At the DFT-LDA level, CeRu₂Si₂ (I4/mmm) shows a conventional cell volume of 162.6 Å³ and a number of atoms in the cell of 10.
According to r²SCAN, α-MnS (Fm-3m) (remark: not the ground state) has a conventional cell volume of 143.1 Å³ and a number of formula units Z of 4.
At the GGA-PBEsol level, MgZn5Se6 (P-62m) shows a unit cell volume (Z = 1) of 269.0 Å³.
At the r²SCAN level, PdCuZn2 (Fm-3m) shows a cell volume of 212.8 Å³ and a number of atoms in the cell of 16.